DFT results

formula & space group & method & result \\
\hline
La3YSc4Sb4 & I4mm & r2SCAN meta-GGA & cell volume V 671.9 Å³; number of formula units Z 2; volume per atom 28.00 Å³ \\
Bi2Ge2S5 & P-3m1 & optB86b-vdW & unit cell volume 209.9 Å³; number of atoms in the cell 9 \\